DFT results

crystal	space group	case	functional	result
Ga₇BN₈	Cm	antisite nitrogen on the boron sublattice	HSE06 hybrid DFT	zero phonon line (hole capture at charge -1) 2.07 eV; relaxation energy (hole capture at charge -1) 1.13 eV; mean phonon energy (hole capture at charge -1) 67 meV; classical barrier to nonradiative capture (hole capture at charge -1) 0.20 eV; emission peak if radiative (hole capture at charge -1) 0.95 eV; emission width at 300 K (hole capture at charge -1) 0.70 eV
Pm-3m NiAl(110) with an I4/mmm Y₂BiO₂(101) overlayer	-	-	r2SCAN+rVV10	work of separation 1.44 J/m²; shortest distance across 1.89 Å; contact potential -0.94 eV